{"formula": "Ti2Ru4Ni2B", "sg": "I4/mmm", "xc": "hybrid DFT (HSE06)", "formation energy from the elements [eV/atom]": -0.48}